Computed values

According to r2SCAN, ZrTiTlC (space group P3̄m1, No. 164) has a ΔEf of -0.68 eV/atom.